| Crystal | Theory | Remark | Hydrostatic pressure [GPa] |
|---|---|---|---|
| amorphous C38Si24B20N18 at 3.048 g/cm³ | r2SCAN+rVV10 | a learned potential made the glass | 7.7 |